r2SCAN+D3(BJ) predicts that Ge$_2$H$_2$Cl$_4$ [P2$_1$/c, #14] has an average distance from the Ge site to its first coordination shell of 1.516 Å.